Calculated properties

| Crystal | Symmetry | Functional | Result |
|---|---|---|---|
| Cu1 Ga1 Mg6 | I4/mmm | r2SCAN | partial DOS of Cu 3d states at EF per eV and Cu atom 0.073; partial DOS of Ga 4s states at EF per eV and Ga atom 0.065; partial DOS of Ga 4p states at EF per eV and Ga atom 0.46 |
| La1 Mg1 Ni4 | F-43m | r2SCAN | partial DOS of La 5d states at EF per eV and La atom 0.28; partial DOS of La 4f states at EF per eV and La atom 0.063; partial DOS of Ni 3d states at EF per eV and Ni atom 0.70 |
| Mg5 Pd6 Pt1 | Immm | r2SCAN | partial DOS of Pd 4d states at EF per eV and Pd atom 0.13; partial DOS of Pt 5d states at EF per eV and Pt atom 0.42 |
| Pd2 Sc1 Si2 | Cmc2_1 | r2SCAN | partial DOS of Sc 3d states at EF per eV and Sc atom 0.84; partial DOS of Pd 4d states at EF per eV and Pd atom 0.28; partial DOS of Si 3p states at EF per eV and Si atom 0.35 |